When trinickel boride in Pnma is calculated with r2SCAN, the dimensionless electron–phonon coupling (EPC) strength λ is 0.20, the percentage of the electron-phonon coupling constant λ from the three lowest branches is 15 %, the superconducting critical temperature T_c is 0.00 K, the T_c (anisotropic) is 0.00 K, the phonon-enhanced Sommerfeld coefficient is 7.1 mJ/(K² mol of formula units) and the N(E_F) for both spins is 0.63 per eV per atom. As measured, it has a Sommerfeld coefficient of 11.2 mJ/(mol K²) (single crystal).

We ran PET-OMAD-S (machine-learned potential) on RuB in P-6m2 and found that its softest optical mode frequency at q = 0 (negative if unstable) is 567.2 cm⁻¹, its mean linear expansion coefficient α at 300 K is 5.500 ppm/°C, its linear thermal expansion coefficient perpendicular to the c axis at 300 K is 5.643 ppm/°C, its α_c at 300 K is 5.214 ppm/°C, its Grüneisen coefficient at a temperature of 300 K is 1.595 and its heat capacity at constant pressure (300 K) is 37.34 J/(mol K).

We ran PBEsol+DMFT on the TaTiO4 (001) surface in P2/c (5.0 Å thin film) and found that its Sommerfeld coefficient γ is 24.330 mJ/(mol K²).

We ran r2SCAN on CaSrGe2 in Pmc21 and found that its E above hull is 29 meV atom⁻¹, its E_coh per atom is 3.62 eV per atom, its Fermi-level density of states is 0.32 per eV per atom, its band value of the electronic specific heat coefficient is 2.96 mJ/(mol K²) and its D_calc is 4.24 g cm⁻³.

We ran r2SCAN on Au4PdBa7 in Cm and found that its E above hull is 19 meV atom⁻¹, its E_coh per atom is 3.30 eV per atom, its Fermi-level density of states is 0.65 per eV per atom, its band value of the electronic specific heat coefficient is 18.2 mJ/(mol K²), its D_calc is 6.45 g cm⁻³ and its energy of formation including the spin-orbit interaction is -0.624 eV per atom.

When NaCl-type barium monoselenide (BaSe) is calculated with PBEsol, the mean linear expansion coefficient α at 300 K is 13.91 ppm/°C, the Grüneisen coefficient at a temperature of 300 K is 1.456, the heat capacity at constant pressure (300 K) is 49.84 J/(mol K) and the entropy at 298.15 K is 91.24 J/(mol K). Experiment gives it a standard entropy of 89.6 J/(mol K) (298 K).

When NiMgAgF6 in C2/c is calculated with r2SCAN+U, the molar heat capacity at constant volume at 50 K is 32.4 J/(mol K), the molar heat capacity at constant volume at 100 K is 88.2 J/(mol K), the molar heat capacity at constant volume at 200 K is 160.2 J/(mol K), the molar heat capacity at constant volume at 298 K is 189.9 J/(mol K), the molar heat capacity at constant volume at 600 K is 215.1 J/(mol K) and the molar heat capacity at constant volume at 1000 K is 220.5 J/(mol K).

When Pd3TiSi3 in Cmcm is calculated with PET-MAD, harmonic, on a structure that the potential relaxed and DFT didn't, the MLIP ratio of the top to the bottom of the first phonon gap (1 if gapless) is 1.11, the zero-point energy from a machine-learned potential is 39.8 meV atom⁻¹ and the harmonic lattice entropy at 298 K from ML force field phonons is 199.5 J/(mol K).

We ran r2SCAN on Pt5PdMg6 in Cmmm and found that its E above hull is 1 meV atom⁻¹, its E_coh per atom is 4.45 eV per atom, its Fermi-level density of states is 0.20 per eV per atom, its band value of the electronic specific heat coefficient is 5.6 mJ/(mol K²), its D_calc is 10.98 g cm⁻³ and its energy of formation including the spin-orbit interaction is -0.848 eV per atom.

We ran r2SCAN on Cu3AsF12 in Im-3m and found that its E above hull is 53 meV atom⁻¹, its E_coh per atom is 3.47 eV per atom, its Fermi-level density of states is 0.40 per eV per atom, its band value of the electronic specific heat coefficient is 14.9 mJ/(mol K²) and its D_calc is 3.73 g cm⁻³.

When Cu2Pd3Sc in Cmmm is calculated with r2SCAN, the E above hull is 101 meV atom⁻¹, the E_coh per atom is 4.51 eV per atom, the Fermi-level density of states is 0.38 per eV per atom, the band value of the electronic specific heat coefficient is 5.34 mJ/(mol K²) and the D_calc is 9.37 g cm⁻³.

When Sn3Ge in P-4m2 is calculated with r2SCAN, the C_p(300 K) is 96.4 J/(mol K) and the mass-specific heat capacity at 300 K is 0.225 J/(g K).